Crystal, Symmetry, Theory, Total (electronic + ionic) dielectric constant
Ca2MgN2, No. 14, DFT-r2SCAN, 13.1